Computed values

Calculations on monoclinic NiPd2Pt (space group C2/m) with DFT (r2SCAN) yield a partial DOS of Ni 3d states at EF per eV and Ni atom of 0.62, a partial DOS of Pd 4d states at EF per eV and Pd atom of 0.83 and a partial DOS of Pt 5d states at EF per eV and Pt atom of 0.89.
With DFT (r2SCAN), we obtain for cubic Y4MgAl12 (space group Im-3m) a partial DOS of Y 4d states at EF per eV and Y atom of 0.65 and a partial DOS of Al 3p states at EF per eV and Al atom of 0.31.
Calculations on CsIrWO6 (space group Imma) with DFT (r2SCAN) yield a partial DOS of Ir 5d states at EF per eV and Ir atom of 1.46, a partial DOS of W 5d states at EF per eV and W atom of 0.15 and a partial DOS of O 2p states at EF per eV and O atom of 0.22.
With r²SCAN+U, we obtain for cubic Sr2MgFeO6 (space group Fm-3m) a partial DOS of Sr 4d states at EF per eV and Sr atom of 0.031, a partial DOS of Fe 3d states at EF per eV and Fe atom of 0.013 and a partial DOS of O 2p states at EF per eV and O atom of 0.42.
With DFT (r2SCAN), we obtain for monoclinic GaRh3O6 (space group P2/m) a partial DOS of Ga 4s states at EF per eV and Ga atom of 0.024, a partial DOS of Ga 4p states at EF per eV and Ga atom of 0.019, a partial DOS of Rh 4d states at EF per eV and Rh atom of 0.40 and a partial DOS of O 2p states at EF per eV and O atom of 0.10.
Calculations on monoclinic Zr2CuGa3 (space group Cm) with DFT (r2SCAN) yield a partial DOS of Zr 4d states at EF per eV and Zr atom of 0.68, a partial DOS of Cu 3d states at EF per eV and Cu atom of 0.10, a partial DOS of Ga 4s states at EF per eV and Ga atom of 0.012 and a partial DOS of Ga 4p states at EF per eV and Ga atom of 0.13.
With DFT (r2SCAN), we obtain for tetragonal CrNiPdPt (space group I-4m2) a partial DOS of Cr 3d states at EF per eV and Cr atom of 0.87, a partial DOS of Ni 3d states at EF per eV and Ni atom of 1.21, a partial DOS of Pd 4d states at EF per eV and Pd atom of 0.57 and a partial DOS of Pt 5d states at EF per eV and Pt atom of 0.65.
Calculations on tetragonal Sr2IrPd3Sn4 (space group P-4m2) with DFT (r2SCAN) yield a partial DOS of Sr 4d states at EF per eV and Sr atom of 0.41, a partial DOS of Ir 5d states at EF per eV and Ir atom of 0.92, a partial DOS of Pd 4d states at EF per eV and Pd atom of 0.27, a partial DOS of Sn 5s states at EF per eV and Sn atom of 0.049 and a partial DOS of Sn 5p states at EF per eV and Sn atom of 0.48.
With DFT (r2SCAN), we obtain for monoclinic Ba2RuIr3O12 (space group Cm) a partial DOS of Ba 5d states at EF per eV and Ba atom of 0.044, a partial DOS of Ru 4d states at EF per eV and Ru atom of 0.18, a partial DOS of Ir 5d states at EF per eV and Ir atom of 0.73 and a partial DOS of O 2p states at EF per eV and O atom of 0.17.
Calculations on hexagonal TiPH (space group P-6m2) with DFT (r2SCAN) yield a partial DOS of Ti 3d states at EF per eV and Ti atom of 0.11, a partial DOS of P 3p states at EF per eV and P atom of 0.010 and a partial DOS of H 1s states at EF per eV and H atom of 0.002.
With DFT (r2SCAN), we obtain for orthorhombic Ca8Pd3Pt2 (space group Cmmm) a partial DOS of Ca 3d states at EF per eV and Ca atom of 0.25, a partial DOS of Pd 4d states at EF per eV and Pd atom of 0.065 and a partial DOS of Pt 5d states at EF per eV and Pt atom of 0.048.
Calculations on ZrTi3Rh2 (space group P4mm) with DFT (r2SCAN) yield a partial DOS of Zr 4d states at EF per eV and Zr atom of 0.51, a partial DOS of Ti 3d states at EF per eV and Ti atom of 0.50 and a partial DOS of Rh 4d states at EF per eV and Rh atom of 0.28.
Calculations on orthorhombic Zr3SnP (space group Cmcm) with DFT (r2SCAN) yield a partial DOS of Zr 4d states at EF per eV and Zr atom of 0.86, a partial DOS of Sn 5s states at EF per eV and Sn atom of 0.016, a partial DOS of Sn 5p states at EF per eV and Sn atom of 0.13 and a partial DOS of P 3p states at EF per eV and P atom of 0.067.
With DFT (r2SCAN), we obtain for monoclinic La4CoPd (space group C2/c) a partial DOS of La 5d states at EF per eV and La atom of 1.15, a partial DOS of La 4f states at EF per eV and La atom of 0.11, a partial DOS of Co 3d states at EF per eV and Co atom of 0.40 and a partial DOS of Pd 4d states at EF per eV and Pd atom of 0.12.
Calculations on tetragonal LaNi2Si2 (space group P4/nmm) with DFT (r2SCAN) yield a partial DOS of La 5d states at EF per eV and La atom of 0.77, a partial DOS of La 4f states at EF per eV and La atom of 0.082, a partial DOS of Ni 3d states at EF per eV and Ni atom of 0.61 and a partial DOS of Si 3p states at EF per eV and Si atom of 0.43.
With DFT (r2SCAN), we obtain for CoZnGa (space group Pmmm) a partial DOS of Co 3d states at EF per eV and Co atom of 0.46, a partial DOS of Zn 3d states at EF per eV and Zn atom of 0.015, a partial DOS of Ga 4s states at EF per eV and Ga atom of 0.008 and a partial DOS of Ga 4p states at EF per eV and Ga atom of 0.12.
Calculations on tetragonal TiV2Sn (space group P42/mmc) with DFT (r2SCAN) yield a partial DOS of Ti 3d states at EF per eV and Ti atom of 1.03, a partial DOS of V 3d states at EF per eV and V atom of 0.62, a partial DOS of Sn 5s states at EF per eV and Sn atom of 0.011 and a partial DOS of Sn 5p states at EF per eV and Sn atom of 0.13.
Calculations on monoclinic Ba2PtCu (space group P21/m) with DFT (r2SCAN) yield a partial DOS of Ba 5d states at EF per eV and Ba atom of 0.70, a partial DOS of Pt 5d states at EF per eV and Pt atom of 0.13 and a partial DOS of Cu 3d states at EF per eV and Cu atom of 0.057.
With DFT (r2SCAN), we obtain for cubic Li2PtGa (space group F-43m) a partial DOS of Pt 5d states at EF per eV and Pt atom of 0.30, a partial DOS of Ga 4s states at EF per eV and Ga atom of 0.064 and a partial DOS of Ga 4p states at EF per eV and Ga atom of 0.70.
Calculations on orthorhombic VWRhPt (space group Pmmm) with DFT (r2SCAN) yield a partial DOS of V 3d states at EF per eV and V atom of 0.80, a partial DOS of W 5d states at EF per eV and W atom of 0.56, a partial DOS of Rh 4d states at EF per eV and Rh atom of 0.28 and a partial DOS of Pt 5d states at EF per eV and Pt atom of 0.18.
Calculations on tetragonal LiCoGe (space group P4/nmm) with DFT (r2SCAN) yield a partial DOS of Co 3d states at EF per eV and Co atom of 0.49, a partial DOS of Ge 4s states at EF per eV and Ge atom of 0.025 and a partial DOS of Ge 4p states at EF per eV and Ge atom of 0.27.
Calculations on tetragonal Ba5Au2Sn (space group I4/mcm) with DFT (r2SCAN) yield a partial DOS of Ba 5d states at EF per eV and Ba atom of 0.82, a partial DOS of Au 5d states at EF per eV and Au atom of 0.033, a partial DOS of Sn 5s states at EF per eV and Sn atom of 0.011 and a partial DOS of Sn 5p states at EF per eV and Sn atom of 0.66.
Calculations on orthorhombic NiRhIr2 (space group Pmm2) with DFT (r2SCAN) yield a partial DOS of Ni 3d states at EF per eV and Ni atom of 1.07, a partial DOS of Rh 4d states at EF per eV and Rh atom of 0.88 and a partial DOS of Ir 5d states at EF per eV and Ir atom of 0.84.
Calculations on TiInBi (space group Ima2) with DFT (r2SCAN) yield a partial DOS of Ti 3d states at EF per eV and Ti atom of 1.06, a partial DOS of In 5s states at EF per eV and In atom of 0.050, a partial DOS of In 5p states at EF per eV and In atom of 0.28, a partial DOS of Bi 6s states at EF per eV and Bi atom of 0.028 and a partial DOS of Bi 6p states at EF per eV and Bi atom of 0.48.
With DFT (r2SCAN), we obtain for cubic VCrFeGe (space group F-43m) a partial DOS of V 3d states at EF per eV and V atom of 0.25, a partial DOS of Cr 3d states at EF per eV and Cr atom of 0.83, a partial DOS of Fe 3d states at EF per eV and Fe atom of 0.80, a partial DOS of Ge 4s states at EF per eV and Ge atom of 0.001 and a partial DOS of Ge 4p states at EF per eV and Ge atom of 0.020.
With DFT (r2SCAN), we obtain for hexagonal CaAu3 (space group P63/mmc) a partial DOS of Ca 3d states at EF per eV and Ca atom of 0.31 and a partial DOS of Au 5d states at EF per eV and Au atom of 0.080.
Calculations on tetragonal Cu2Au3Ge (space group P4/mmm) with DFT (r2SCAN) yield a partial DOS of Cu 3d states at EF per eV and Cu atom of 0.097, a partial DOS of Au 5d states at EF per eV and Au atom of 0.084, a partial DOS of Ge 4s states at EF per eV and Ge atom of 0.058 and a partial DOS of Ge 4p states at EF per eV and Ge atom of 0.37.
With DFT (r2SCAN), we obtain for tetragonal CrAl3 (space group I4/mmm) a partial DOS of Cr 3d states at EF per eV and Cr atom of 0.56 and a partial DOS of Al 3p states at EF per eV and Al atom of 0.13.
Calculations on PdInBi3 (space group C2/m) with r²SCAN+rVV10 yield a partial DOS of Pd 4d states at EF per eV and Pd atom of 0.16, a partial DOS of In 5s states at EF per eV and In atom of 0.13, a partial DOS of In 5p states at EF per eV and In atom of 0.21, a partial DOS of Bi 6s states at EF per eV and Bi atom of 0.035 and a partial DOS of Bi 6p states at EF per eV and Bi atom of 0.38.
Calculations on cubic ZrNi4Rh (space group F-43m) with DFT (r2SCAN) yield a partial DOS of Zr 4d states at EF per eV and Zr atom of 0.47, a partial DOS of Ni 3d states at EF per eV and Ni atom of 0.83 and a partial DOS of Rh 4d states at EF per eV and Rh atom of 0.95.
Calculations on tetragonal EuIn (space group P4/mmm) with DFT (r2SCAN) yield a partial DOS of Eu 5d states at EF per eV and Eu atom of 0.57, a partial DOS of Eu 4f states at EF per eV and Eu atom of 0.53, a partial DOS of In 5s states at EF per eV and In atom of 0.033 and a partial DOS of In 5p states at EF per eV and In atom of 0.62.
With DFT (r2SCAN), we obtain for monoclinic Nb2MnSi2 (space group C2/m) a partial DOS of Nb 4d states at EF per eV and Nb atom of 0.49, a partial DOS of Mn 3d states at EF per eV and Mn atom of 0.56 and a partial DOS of Si 3p states at EF per eV and Si atom of 0.069.